First-principles data

- AmO (space group Fm3̄m, no. 225): r2SCAN (remark: the magnetic order is undecided) net magnetic moment μ 0.00 Bohr magnetons per atom
- Al₄Ti₃O₁₂ (space group C2/m, no. 12): HSE06 net magnetic moment μ 0.00 Bohr magnetons per atom
- La₃RuN₅ (space group Pnma, no. 62): r2SCAN+rVV10 net magnetic moment μ 0.00 Bohr magnetons per atom
- Mg(O₂)F₂ (space group C2/m, no. 12): r2SCAN+rVV10 net magnetic moment μ 0.00 Bohr magnetons per atom
- Sr₄La₄Al₆WSiO₂₄ (space group P4mm, no. 99): r2SCAN net magnetic moment μ 0.00 Bohr magnetons per atom
- GaMo₃N₅ (space group Cm, no. 8): r2SCAN net magnetic moment μ 0.00 Bohr magnetons per atom
- Ba9Pb16Zr6Ti2O25Se2S14 (space group Fmm2): r2SCAN net magnetic moment μ 0.00 Bohr magnetons per atom
- PbCuNiF₆ (space group P3̄1c, no. 163): r2SCAN+U net magnetic moment μ 0.00 Bohr magnetons per atom
- K₂UPuSe₄ (space group P2/m, no. 10): r2SCAN+rVV10 net magnetic moment μ 0.00 Bohr magnetons per atom
- BaV₂O₆ (space group C222, no. 21): r2SCAN net magnetic moment μ 0.00 Bohr magnetons per atom
- D8₈ Mn₅Si₃: HSEsol net magnetic moment μ 1.94 Bohr magnetons per atom
- AuF₅ (space group C2/c, no. 15): r2SCAN+rVV10 net magnetic moment μ 0.08 Bohr magnetons per atom